Computed values

Formula & Space group & Functional & Remark & Result \\
\hline
In3LaO6 & R-3 & hybrid DFT (HSE06) & - & magnetic moment 0.00 μB per formula unit \\
Zn2GaPN4 & I-42m & r2SCANh & - & net magnetic moment 0.00 μB/formula unit \\
Pd2ZrLu & P4/mmm & DFT (r2SCAN) & - & magnetic moment 0.00 μB per formula unit \\
Ga2Se2S & Cc & r2SCAN+rVV10 & - & magnetic moment 0.00 μB/formula unit \\
Fe5Ir3 & P4/mmm & DFT (r2SCAN) & - & net moment per formula unit 0.00 μB \\
Co2Y3Ge3 & Cmcm & DFT-PBEsol & - & net magnetic moment 0.00 μB per formula unit \\
Ti4VRu3 & Pmmm & DFT (r2SCAN) & - & magnetic moment per formula unit 0.00 μB \\
Nb2YbRb2O7 & I4/mmm & DFT (r2SCAN) & - & magnetic moment 0.27 μB per formula unit \\
NiLi2Br5 & Cm & DFT (r2SCAN) & - & net magnetic moment 0.00 μB per formula unit \\
platinous bromide & Pnnm & rev-vdW-DF2 & - & total spin moment 0.00 μB/formula unit \\
GaAl7C32N16H32Br24 & C2 & r2SCAN+D4 & - & total spin moment per formula unit 0.00 μB \\
CoRu & Pmma & DFT (r2SCAN) & other calculations of this phase find no net moment & magnetic moment 1.50 μB per formula unit \\